First-principles data

Within r2SCAN+rVV10 with HSE06 band edges, F-43m BeSe(110) on I-42d CuGaS2(110) (remark: this method missed its lab check) is found to have a conduction offset (film less substrate) of 0.68 eV.
Within r2SCAN+rVV10 with HSE06 band edges, I-42d CuInS2(110) on F-43m BeTe(110) (remark: this method missed its lab check) is found to have a conduction offset (film less substrate) of -1.62 eV.
silicon (100) (Fd$\bar{3}$m) covered by potassium chloride (100) (Fm$\bar{3}$m) was studied in r2SCAN+rVV10 with HSE06 band edges (remark: this method missed its lab check), where its conduction offset (film less substrate) equals 1.93 eV.
cadmium selenide (100) (F$\bar{4}$3m) covered by aluminum antimonide (100) (F$\bar{4}$3m), coincidence cell 3 was studied in r2SCAN+rVV10 with HSE06 band edges (remark: this method missed its lab check), where its conduction offset (film less substrate) equals 0.99 eV.